Simulation summary

Ca$_3$Si$_4$Zn$_4$ in Immm, orthorhombic / r²SCAN (remark: metallic, and in good metals electrons carry most of the heat) / K/G: 1.35 / speed of sound (longitudinal): 5.99 km s⁻¹ / shear sound velocity: 3.65 km s⁻¹ / v$_m$: 4.03 km s⁻¹ / θ$_{Debye}$: 446 K / minimal lattice thermal conductivity (k$_{min}$): 1.0 W m⁻¹ K⁻¹
BBaMnO$_4$(001) surface in Pnma, orthorhombic, O termination above B, 2 O, Ba and O / r²SCAN+U / magnetic moment within the atomic spheres of the uppermost Mn atoms: 3.25 Bohr magnetons